Computed values

InAlN2 (space group P3m1) / DFT (PBEsol) / cell volume V (4 atoms) 52.16 Å³ / volume per atom 13.04 Å³